Computed values

| Crystal | Symmetry | Method | Result |
|---|---|---|---|
| Ba2Ge3 | No. 44 | DFT-r2SCAN | electrons per atom (filled shells, Ba 5p) 6.0; band centre from the Fermi level (filled shells, Ba 5p) -14.03 eV; electrons per atom (filled shells, Ge 4s) 1.5; band centre from the Fermi level (filled shells, Ge 4s) -8.35 eV; electrons per atom (filled shells, Ge 4p) 3.3; band centre from the Fermi level (filled shells, Ge 4p) -2.43 eV |
| C8H8Br2O2 | No. 14 | r2SCAN+rVV10 shifted to the HSE06 gap | refractive index at long wavelengths 1.79; electronic permittivity 3.19; refractive index at 589 nm 1.83; birefringence at long wavelengths 0.148; birefringence at 589 nm 0.166; Abbe number 21 |